Simulation summary

Formula	Space group	Theory	Remark	Result
tetragonal ScBa2NbO6	P4/mmm	DFT (PBE)	-	volume of the conventional unit cell 142.9 Å³; number of atoms in the cell 10; volume per atom 14.29 Å³
GdMg7	Cmcm	DFT (PBE)	-	unit cell volume 778.6 Å³; number of atoms in the cell 32
Ba3Zr2S7	P42/mnm	DFT (r2SCAN)	-	unit-cell volume (48 atoms) 1293 Å³; volume per atom 26.94 Å³
rhombohedral MnTi4Se8	R-3m	DFT (r2SCAN)	-	conventional cell volume (hexagonal axes, Z = 3) 859.2 Å³
CdC5N4H5Cl3	P21/c	r2SCAN+rVV10	-	unit cell volume (Z = 4) 896.4 Å³; volume per atom 12.45 Å³
orthorhombic TiMo5CuAg	Pmm2	DFT (r2SCAN)	-	volume of the conventional unit cell 122.6 Å³; number of formula units Z 1; volume per atom 15.32 Å³
orthorhombic GaCuO2	Cmcm	DFT (PBEsol)	-	unit-cell volume (Z = 4) 174.4 Å³; volume per atom 10.90 Å³
trigonal In2GaTe4	P3m1	r2SCAN+D3(BJ)	-	cell volume V (7 atoms) 235.1 Å³
trigonal TlInZr2Te4	P-3m1	DFT (r2SCAN)	-	unit-cell volume 245.6 Å³; number of atoms in the cell 8
monoclinic Bi2In2Sb2Te9	Cm	rVV10	-	unit-cell volume (30 atoms) 1029 Å³; volume per atom 34.31 Å³
tetragonal Ir2ZnAl	I4/mmm	r2SCAN+SOC	-	volume of the conventional unit cell (Z = 2) 107.5 Å³
gray tin (elemental tin)	-	DFT (LDA)	-	cell volume 268.8 Å³; number of atoms in the cell 8; volume per atom 33.60 Å³
orthorhombic silver tantalate	Pnma	DFT (r2SCAN)	-	cell volume 242.2 Å³; number of atoms in the cell 20; volume per atom 12.11 Å³
Pt4Si3Ge	Pm	PET-OMat-S (machine-learned potential)	-	unit-cell volume 125.6 Å³; number of formula units Z 1
monoclinic NbRuS4	C2/c	r2SCAN+rVV10	-	cell volume 899.5 Å³; number of formula units Z 8
hexagonal YCo2NiZn2	P6/mmm	DFT (r2SCAN)	-	cell volume V (18 atoms) 265.9 Å³
rhombohedral Cr3Mo3Sn2	R-3	hybrid DFT (HSE06)	-	unit cell volume (hexagonal axes) 711.0 Å³; number of formula units Z 6; volume per atom 14.81 Å³
cubic Li2CuF4	Fd-3m	r2SCAN+rVV10	-	cell volume V 557.8 Å³; number of atoms in the cell 56
hexagonal close-packed cadmium metal	-	DFT (LDA)	-	unit cell volume 39.52 Å³; number of atoms in the cell 2
hexagonal WMoCo6	P-6m2	DFT (PBEsol)	-	unit cell volume (8 atoms) 88.75 Å³; volume per atom 11.09 Å³
orthorhombic SnGe2O6	C222	SevenNet-0 (machine-learned potential)	-	cell volume V 335.8 Å³; number of formula units Z 2
orthorhombic La5IrGe2N	Cmc21	DFT (r2SCAN)	-	cell volume V (36 atoms) 928.8 Å³; volume per atom 25.80 Å³
tetragonal EuAs2O4I	P4/mmm	MACE-MPA-0 (machine-learned potential)	-	unit cell volume 125.5 Å³; number of formula units Z 1
Y2Mn2FeCoGe4	C222	PET-OMat-S (machine-learned potential)	-	unit cell volume 331.7 Å³; number of formula units Z 2; volume per atom 16.58 Å³
monoclinic copper indium oxide	C2/m	DFT (PBEsol)	doubtful: it relaxed to a cell whose proportions differ from the given one's by over 8%	cell volume V (Z = 2) 109.5 Å³
orthorhombic TaNiB	Pnma	DFT (r2SCAN)	-	conventional cell volume (12 atoms) 130.1 Å³; volume per atom 10.84 Å³
monoclinic VMoNi4	C2/m	revPBE	-	cell volume (Z = 2) 145.7 Å³
tetragonal PbSi4C5	I-4	DFT (PBEsol)	-	unit cell volume 230.7 Å³; number of atoms in the cell 20
NaNiSn	P4/nmm	DFT (r2SCAN)	-	cell volume (6 atoms) 131.9 Å³
Mg4ZrSnO8	P2/m	rigid-ion Morse (force field)	-	cell volume V 159.5 Å³; number of atoms in the cell 14
kesterite-type Ag2ZnGeS4	-	DFT (r2SCAN)	-	cell volume 343.8 Å³; number of formula units Z 2
tetragonal SrYAl4	I-4m2	hybrid DFT (HSE06)	-	volume of the conventional unit cell (Z = 2) 297.2 Å³